Computed values

Formula; Symmetry; Functional; Remark; Total spin moment [μB/formula unit]
Li₂NiO₂F; C2/m, #12; PBE+U; other calculations of this phase find no net moment; 1.00
Fe₅Rh₄Co; P4/m, #83; DFT-PBE; another spin order may be lower; 21.41
InSbS; Pnma, #62; rev-vdW-DF2; -; 0.00
Ba2Ca2Sb2O; I4/mmm; SCAN; -; 0.00